With r2SCAN+rVV10 with HSE06 band edges, we obtain for hexagonal technetium(0001) on top of monoclinic gallium telluride (20-1) (remark: this method failed a lab check: a barrier's change between two metals on one substrate) an n-type Schottky barrier height of 0.67 eV and a p-type Schottky barrier height of 0.98 eV.
With HSE, we obtain for N substituting for Si at the WSi2(110)/Si(001) interface (1.12×10¹⁴ cm⁻²) (remark: another sort of site lies lower; an idealized interface; the same calculation in r2SCAN failed its lab check) a ΦBn of 0.97 eV and a p-type SBH of 0.18 eV.
Calculations on Pu2C3-type yttrium sesquicarbide (100) on top of cubic barium oxide (100) with r2SCAN+rVV10 with HSE06 band edges (remark: this method failed a lab check: a barrier's change between two metals on one substrate) yield an n-type Schottky barrier height of 0.0488 eV and a p-type Schottky barrier height of 3.18 eV.
With r2SCAN+rVV10 with HSE06 band edges, we obtain for Pnma Nb2C(100) on R-3m KSmS2(10-11) (remark: this method failed a lab check: a barrier's change between two metals on one substrate; 4f levels left out) an n-type Schottky barrier height of 0.43 eV and a p-type Schottky barrier height of 2.66 eV.
With r2SCAN with hybrid band edges, we obtain for the B0.8Dy0.2O1.5/4H-SiC heterojunction (remark: a learned potential made the glass; this method failed a lab check: barrier for electrons; 4f levels left out) a conduction band offset (CBO, B0.8Dy0.2O1.5 relative to 4H-SiC) of 2.288 eV.
With r2SCAN+rVV10 with HSE06 band edges, we obtain for orthorhombic dimolybdenum carbide (010) on top of tetragonal germanium dioxide (110) (remark: this method failed a lab check: a barrier's change between two metals on one substrate) an n-type Schottky barrier height of 0.588 eV and a p-type Schottky barrier height of 3.16 eV.
With r2SCAN with HSE06 band edges, we obtain for Hf3Si2 on H-terminated diamond(110) (remark: this method failed its lab check) an n-type Schottky barrier height of 4.83 eV and a p-type Schottky barrier height of 0.47 eV.
Calculations on tetragonal Pd4Se(100) on top of MoSi2-type OsAl2(110) with r2SCAN+rVV10 with HSE06 band edges (remark: this method failed a lab check: a barrier's change between two metals on one substrate) yield an n-type Schottky barrier height of 0.903 eV and a p-type Schottky barrier height of 0.131 eV.
Calculations on Fe5Si3 on Ge(111) with r2SCAN with HSE06 band edges yield an n-type Schottky barrier height of 0.720 eV and a p-type Schottky barrier height of -0.0673 eV.
With r2SCAN+rVV10 with HSE06 band edges, we obtain for L10 NbIr(101) on top of rhombohedral ferric oxide (0001) (remark: this method failed a lab check: a barrier's change between two metals on one substrate) an n-type Schottky barrier height of 0.94 eV and a p-type Schottky barrier height of 2.51 eV.
Calculations on Pnma HfSi(001) on P6322 SrTa4O11(11-22) with r2SCAN+rVV10 with HSE06 band edges (remark: this method failed a lab check: a barrier's change between two metals on one substrate) yield an n-type Schottky barrier height of 0.55 eV and a p-type Schottky barrier height of 4.36 eV.
Calculations on a Nb4N5 contact to germanium(100) with r2SCAN with HSE06 band edges (remark: this method failed its lab check) yield an n-type Schottky barrier height of 0.82 eV and a p-type Schottky barrier height of -0.17 eV.
With r2SCAN with HSE06 band edges, we obtain for a V3Pt contact to zinc sulfide (110) (remark: this method failed its lab check) an n-type Schottky barrier height of 1.04 eV and a p-type Schottky barrier height of 2.32 eV.
With r2SCAN with HSE06 band edges, we obtain for a hafnium dihydride contact to 6H-SiC(0001) (remark: this method failed its lab check) an n-type Schottky barrier height of 1.47 eV and a p-type Schottky barrier height of 1.44 eV.
Calculations on a titanium(10-10) contact to monolayer phosphorene with r2SCAN+rVV10 with HSE06 band edges (remark: the sheet didn't stay whole; this method failed a lab check: a barrier's change between two contacts, against spectra) yield an n-type Schottky barrier height of 1.06 eV and a p-type Schottky barrier height of 0.459 eV.
With r2SCAN+rVV10 with HSE06 band edges, we obtain for cubic BaNbO3(111) on top of orthorhombic thallium fluoroberyllate (100) (remark: this method failed a lab check: a barrier's change between two metals on one substrate) an n-type Schottky barrier height of 1.39 eV and a p-type Schottky barrier height of 3.68 eV.